DFT results

Formula & Symmetry & Case & Theory & Remark & Result \\
\hline
ScAg$_{3}$In & Cmcm, No. 63 & - & r2SCAN & - & principal component of the electric field gradient at the scandium site 0.59 ×10²¹ V/m²; asymmetry parameter of the electric field gradient at Sc 0.97; magnitude of the Sc quadrupole coupling constant 3.13 MHz; highest-frequency Sc NQR line 0.604 MHz; principal component of the electric field gradient at the indium site 1.06 ×10²¹ V/m²; asymmetry parameter of the electric field gradient at In 0.52 \\
SrSc2Se4 & Pnma & - & r2SCAN+rVV10 & - & Pugh ratio (K/G) 1.78; longitudinal sound velocity v$_{L}$ 4.89 km/s; transverse sound velocity 2.77 km/s; average elastic wave velocity v$_{m}$ 3.08 km/s; T$_{Debye}$ 316 K; κ$_{L}$,min 0.69 W/(m·K) \\
Ca$_{6}$Al$_{2}$N & I4/mmm, No. 139 & - & r2SCAN & - & volume-normalised absorption cross-section of a small spherical particle in water over 400–700 nm 24 μm²/μm³; volume-normalised absorption cross-section of a small spherical particle in water over 700–1350 nm 9.3 μm²/μm³ \\
ZrF4 & P21/c & F vacancy, site 4e at 0.14 0.66 0.52 & HSE06 & - & transition level ε(0/+) measured from the VBM 7.20 eV; transition level ε(0/+) measured down from the CBM 0.64 eV \\
HgZnTe2 & I-42d & (110) surface, ending in Te over HgZn & r2SCAN+rVV10 & - & azimuthally averaged tensile surface stress 0.3 N/m \\
ZrNbSi & Pnma, No. 62 & - & r2SCAN & - & E$_{form}$ -0.81 eV atom⁻¹ \\
Hf2Rh2Al & Immm & - & r2SCAN & - & absorptive part of the interband relative permittivity at 0.5 eV 57; absorptive part of the interband relative permittivity at 0.75 eV 45; absorptive part of the interband relative permittivity at 1 eV 30; absorptive part of the interband relative permittivity at 1.25 eV 21; absorptive part of the interband relative permittivity at 1.5 eV 19; absorptive part of the interband relative permittivity at 2 eV 15 \\
Au (111) (Fm$\bar{3}$m) deposited on Li$_{3}$As (0001) (P6$_{3}$/mmc) & - & - & r2SCAN+rVV10 with HSE06 band edges & this method failed a lab check: a barrier's change between two metals on one substrate & electron barrier height 0.43 eV; hole barrier height 0.65 eV \\